Calculated properties

At the Boltzmann equation in r2SCAN level, spinel magnesium orthosilicate shows an off-diagonal share of the lattice thermal conductivity at 300 K from r2SCAN Boltzmann transport of 1.98 %, a κ_ph anisotropy ratio (max/min, 300 K, r2SCAN-BTE) of 1.00, a κ_lat along the lowest-conductivity axis (T = 300 K, BTE, r²SCAN) of 33.17 W/(m K), a mean ratio of phonon line width to phonon frequency at 300 K (DFT-BTE, r2SCAN) of 0.79 %, a Tr(κ_L)/3 at 300 K from DFT (r2SCAN) and the Boltzmann transport equation of 33.17 W/(m K) and an average lattice thermal conductivity at 300 K for a grain size of 20 nm (r2SCAN) of 10.42 W/(m K). Measurements on Mg2SiO4 (Pnma) find a thermal conductivity of 0.034 W/(cm K) (ceramic, 298 K, sintered, bulk density 2.8 g/cm3).